First-principles data

With r2SCAN+U, we obtain for F6 Fe1 Fr2 Na1 (No. 225) a net magnetization of 0.0 μB per atom.
With DFT-r2SCAN, we obtain for Al3 Rh1 Zr3 (No. 63) an unscreened intraband plasma energy of 3.66 eV, a smallest principal Drude plasma energy ħω_p of 2.31 eV, a lowest plasmon energy ħω_pl of 16.72 eV, a localized surface plasmon resonance quality factor −ε1/ε2 at 633 nm of 0.00, a percentage of solar radiation absorbed by an opaque slab of 44 % and a visible light transmission (VLT) through a 10 nm film of 28 %.
With r2SCAN+SOC, we obtain for Fe1 Ge1 S1 (No. 14) (remark: The undoped crystal's own electrons and holes change the coefficient by 10 μV/K or more up to 10¹⁹ per cm³ at 600 K and up to 10²⁰ at 900 K, and the second set's often at heavier doping and lower temperature too. Those values, of which some even have their sign reversed, hang on the gap, and on giving electrons and holes the same relaxation time. r2SCAN usually makes a gap too narrow) a thermoelectric power of the undoped crystal at room temperature with density-of-states scattering of -782 μV K⁻¹, a thermoelectric power of the undoped crystal at 600 K with density-of-states scattering of -422 μV K⁻¹ and a thermoelectric power of the undoped crystal at 900 K with density-of-states scattering of -288 μV K⁻¹.
Calculations on Al1 Ga2 Pt2 Zn2 (No. 166) with TM yield a mean density of states in a window of roughly ±0.2 eV centred on EF of 0.311 states/eV per atom.
Calculations on tetragonal GeO2(100)/orthorhombic P(010) with r2SCAN+rVV10 yield a W_sep of 0.28 J m⁻², a shortest interatomic distance across the interface of 3.11 Å and a potential step due to the interface dipole of 0.63 eV.
With DFT-r2SCAN, we obtain for Bi2 Br1 Er1 O4 (No. 123) an optical dielectric constant of 5.34, a vibrational part of the static dielectric constant of 17.7, an index of refraction of 2.31, a linear birefringence of 0.154, a below-bandgap Fresnel reflectance of 0.157 and an electronic contribution to the polarizability of 19.4 Å³ per formula unit.
Calculations on F6 K1 Rb5 (No. 12) with DFT-HSE06 yield a calculated direct band gap of 7.74 eV and a calculated E_gap with SO coupling of 7.71 eV.
With DFT-r2SCAN, we obtain for As2 Co1 Ir1 Ti2 (No. 6) an E(VB) − E(VB−1) of 0.01 eV.
With HSE06+D3, we obtain for F2 Xe1 (No. 139) a calculated lowest direct bandgap of 4.831 eV.
With r2SCAN+rVV10, we obtain for C10H16B2N2O2 (No. 15) a principal component of the electric field gradient at the boron site of 2.72 ×10²¹ V/m², an asymmetry parameter η of the B EFG tensor of 0.83, a magnitude of CQ(B) of 2.67 MHz, a highest zero-field quadrupole resonance frequency of the B nuclei of 1.48 MHz, a principal component of the electric field gradient at the oxygen site of 14.3 ×10²¹ V/m² and an asymmetry parameter η of the O EFG tensor of 0.10.
With DFT-r2SCAN, we obtain for Bi12 O20 Si1 (No. 197) a formation energy per atom of -1.5 eV per atom.
With r2SCAN with HSE06 band edges, we obtain for a Co substitutional on Al in kappa-Al2O3 (4a site at (0.18, 0.66, 0.01)) a photoluminescence linewidth at room temperature for recombination of a conduction-band electron with the defect in charge state +1 of 0.70 eV.
With DFT-r2SCAN, we obtain for Ba2 Cl1 H3 (No. 164) a formation energy relative to the convex hull of 3 meV atom⁻¹, a cohesive energy (E_coh) of 3.31 eV per atom and a volumetric mass density of 4.20 g cm⁻³.
Calculations on p-type conduction in Cs1 I3 Mg1 (No. 194) with HSE06+SOC yield a maximum power factor per unit relaxation time (PF/τ) at room temperature of 12 ×10¹⁰ W/(m K² s), a maximum power factor per unit relaxation time (PF/τ) at 600 K of 30 ×10¹⁰ W/(m K² s) and a maximum power factor per unit relaxation time (PF/τ) at 900 K of 38 ×10¹⁰ W/(m K² s).
Calculations on Al1 In3 N2 P2 (No. 8) with DFT-r2SCAN yield a length of lattice vector a of 13.98 Å, a unit-cell parameter b of 3.678 Å, a cell length c of 6.530 Å, a volumetric mass density of 5.121 g cm⁻³, a nearest-neighbor distance averaged over all atoms of 2.191 Å and a nearest-neighbor distance averaged over In atoms of 2.196 Å.
Calculations on a 2D sheet of Nb1 Te6 Ti2 (No. 12) (N = 2 layers) with rev-vdW-DF2 yield a mean density of states in a window of roughly ±0.2 eV centred on EF of 0.635 states/eV per atom.
Calculations on O3 Sn2 Sr1 (No. 54) with r2SCAN+rVV10 yield a volumetric mass density of 4.60 g cm⁻³, a decomposition energy ΔEd (compound minus competing phases) of 139 meV atom⁻¹ and a cohesive energy (E_coh) of 4.90 eV per atom.
With r2SCAN+U, we obtain for F2 Mn1 O3 W1 (No. 63) (remark: has imaginary modes) a minimum phonon frequency (negative if imaginary) of -44 cm^-1, a max. phonon frequency of 1026 cm^-1 and a highest LO phonon frequency at Γ of 1026 cm^-1.
With DFT-r2SCAN, we obtain for Ni3 V1 (No. 59) a formation energy per atom of -0.2 eV per atom.
Calculations on Ag2 Al1 Au1 (No. 139) with DFT-r2SCAN yield a real part of the dielectric constant at a wavelength of 633 nm of -15 and a dielectric loss factor ε″ at 633 nm wavelength of 15.
With DFT-r2SCAN, we obtain for the (110) face of Cr1 Ti2 Zn1 (No. 123) (t_film = 4.3 Å) a work function Φ of 4.2 eV.
With r2SCAN+rVV10, we obtain for cubic RuAl(100)/tetragonal Cu2CdGeSe4(001) (remark: this method failed a lab check: work of separation) a W_sep of 3.38 J m⁻².
With DFT-r2SCAN, we obtain for a random substitutional alloy of SnxTi1−xO2 (x = 0.238) (No. 136) an average volume per atom of 11 Å3/atom.
Calculations on Cs1 F1 H1 (No. 12) with DFT-r2SCAN (remark: doubtful) yield a lowest ω_opt(Γ) (< 0 if imaginary) of 34.35 cm^-1, a direction-averaged optical dielectric constant of 2.061 and a mean long-wavelength refractive index of 1.435.
With r2SCAN with HSE06 band edges, we obtain for Ba vacancy in BaMg5As4 (P-3m1) an ε(0/-) − Ev of 0.01 eV, an Ec − ε(0/-) of 1.37 eV, an ε(-/2-) − Ev of 0.04 eV and an Ec − ε(-/2-) of 1.34 eV.
Calculations on AlB2-type VB2 with DFT-r2SCAN yield a length of lattice vector a of 2.989 Å and a cell length c of 3.020 Å. In experiments on VB2 (P6/mmm), a = 3.001, c = 3.061 Å (AlB2 type).
With r2SCAN+rVV10, we obtain for PSeCl (C2/m) an E(VB) − E(VB−1) of 0.44 eV.
Calculations on Ca5 Ir2 Mg1 O12 (No. 1) with DFT-PBEsol yield a net magnetization of 0.3 μB per atom.
With r2SCAN+U+rVV10, we obtain for I2 Mo1 O1 (No. 12) a formation energy per atom of -0.9 eV per atom.
With DFT-r2SCAN, we obtain for Si1 Sr2 Zn3 (No. 69) a wavelength of the dip in reflectivity of 420 nm and a reflectivity at the dip of 27 %.
Calculations on F1 I3 (No. 36) with r2SCAN+D3(BJ) yield a formation energy per atom of -0.7 eV per atom.
Calculations on Eu2 I1 N1 (No. 166) with DFT-HSE06 yield a calculated band-gap energy of 0.8 eV.